Q: What does r2SCAN+rVV10 give for monoclinic ThTe2I2 (001) (C2/m, No. 12) (terminated by Te over 2 I, from the bulk band edges)?
A: The surface ionisation energy is 5.6 eV.

Q: What does HSE give for hexagonal Cs3Cr2Br9 (0001) (P63/mmc, No. 194) (terminated by Cs over 3 Br, from the bulk band edges)?
A: The surface ionisation energy is 6.8 eV.

Task: estimate the HSE result for the (100) surface of BaSrCu2O4 (Amm2) (ending in BaCuO2 over SrCuO2, from the bulk band edges).
Answer: surface ionisation energy 4.0 eV

Q: What does HSE give for the (010) surface of Sc2W3O12 (Pbcn) (ending in 4 O over W and 2 W, from the bulk band edges)?
A: The surface ionisation energy is 11.0 eV.